[DFT-r2SCAN] BaFeGe3 (space group I4mm): energy above hull = 180 meV/atom, cohesive energy = 3.89 eV/atom, states at Fermi level = 0.37 per eV per atom, unenhanced Sommerfeld coefficient = 4.40 mJ/(mol K²), density = 6.39 g/cm³
[r²SCAN+rVV10] NiTi4Te8 (space group C2/m): energy above hull = 37 meV/atom, cohesive energy = 4.18 eV/atom, states at Fermi level = 0.41 per eV per atom, unenhanced Sommerfeld coefficient = 12.7 mJ/(mol K²), density = 6.64 g/cm³, formation energy with spin-orbit coupling = -0.740 eV/atom
[DFT-r2SCAN] TaNb₂Ru₃ (space group Pmma): energy above hull = 5 meV/atom, cohesive energy = 6.97 eV/atom, states at Fermi level = 0.34 per eV per atom, unenhanced Sommerfeld coefficient = 4.80 mJ/(mol K²), density = 11.74 g/cm³, formation energy with spin-orbit coupling = -0.353 eV/atom
[r²SCAN+rVV10] Ba₄IrAu (space group C2/c): energy above hull = 43 meV/atom, cohesive energy = 3.73 eV/atom, states at Fermi level = 0.55 per eV per atom, unenhanced Sommerfeld coefficient = 7.74 mJ/(mol K²), density = 5.91 g/cm³, formation energy with spin-orbit coupling = -0.315 eV/atom
[DFT-r2SCAN] BaNiIrGe₂ (space group I4̄m2): energy above hull = 39 meV/atom, cohesive energy = 4.89 eV/atom, states at Fermi level = 0.48 per eV per atom, unenhanced Sommerfeld coefficient = 5.70 mJ/(mol K²), density = 8.45 g/cm³, formation energy with spin-orbit coupling = -0.566 eV/atom
[DFT-r2SCAN] BaCuIrO₅ (space group P1̄): energy above hull = 70 meV/atom, cohesive energy = 4.78 eV/atom, states at Fermi level = 0.28 per eV per atom, unenhanced Sommerfeld coefficient = 5.36 mJ/(mol K²), density = 7.51 g/cm³, formation energy with spin-orbit coupling = -1.381 eV/atom
[DFT-r2SCAN] LaNiRhSbAs (space group P4/nmm): energy above hull = 0.0 meV/atom, cohesive energy = 4.84 eV/atom, states at Fermi level = 0.32 per eV per atom, unenhanced Sommerfeld coefficient = 3.80 mJ/(mol K²), density = 8.54 g/cm³, formation energy with spin-orbit coupling = -0.951 eV/atom
[DFT-r2SCAN] RhIrGaAl (space group F4̄3m): energy above hull = 41 meV/atom, cohesive energy = 5.59 eV/atom, states at Fermi level = 0.34 per eV per atom, unenhanced Sommerfeld coefficient = 3.24 mJ/(mol K²), density = 12.05 g/cm³, formation energy with spin-orbit coupling = -0.826 eV/atom
[DFT-r2SCAN] KCu4Se3 (space group P4/mmm): energy above hull = 13 meV/atom, cohesive energy = 3.45 eV/atom, states at Fermi level = 0.37 per eV per atom, unenhanced Sommerfeld coefficient = 7.04 mJ/(mol K²), density = 5.67 g/cm³
[DFT-r2SCAN] Na₂Pd₃Si (space group R3̄m): energy above hull = 0.0 meV/atom, cohesive energy = 3.63 eV/atom, states at Fermi level = 0.38 per eV per atom, unenhanced Sommerfeld coefficient = 5.34 mJ/(mol K²), density = 6.49 g/cm³
[DFT-r2SCAN] Sc₂CrCo₅B₂ (space group P4/mbm): energy above hull = 31 meV/atom, cohesive energy = 5.09 eV/atom, states at Fermi level = 0.28 per eV per atom, unenhanced Sommerfeld coefficient = 6.6 mJ/(mol K²), density = 6.82 g/cm³
[DFT-r2SCAN] Ni3Cu (space group R-3m): energy above hull = 26 meV/atom, cohesive energy = 4.44 eV/atom, states at Fermi level = 1.02 per eV per atom, unenhanced Sommerfeld coefficient = 9.60 mJ/(mol K²), density = 9.28 g/cm³
[DFT-r2SCAN] Pt6CuSb (space group P4/mmm): energy above hull = 41 meV/atom, cohesive energy = 5.23 eV/atom, states at Fermi level = 0.77 per eV per atom, unenhanced Sommerfeld coefficient = 14.48 mJ/(mol K²), density = 18.16 g/cm³, formation energy with spin-orbit coupling = -0.134 eV/atom
[DFT-r2SCAN] BaCaLa₂In₄ (space group R3̄m): energy above hull = 75 meV/atom, cohesive energy = 3.25 eV/atom, states at Fermi level = 0.62 per eV per atom, unenhanced Sommerfeld coefficient = 11.60 mJ/(mol K²), density = 5.87 g/cm³
[DFT-r2SCAN] Mg₅Pt₄Ge (space group P4/mmm): energy above hull = 77 meV/atom, cohesive energy = 4.23 eV/atom, states at Fermi level = 0.30 per eV per atom, unenhanced Sommerfeld coefficient = 7.1 mJ/(mol K²), density = 10.09 g/cm³, formation energy with spin-orbit coupling = -0.684 eV/atom
[r²SCAN+rVV10] LaAuBi₂ (space group I4/mmm): energy above hull = 66 meV/atom, cohesive energy = 4.01 eV/atom, states at Fermi level = 0.40 per eV per atom, unenhanced Sommerfeld coefficient = 3.80 mJ/(mol K²), density = 11.31 g/cm³, formation energy with spin-orbit coupling = -0.713 eV/atom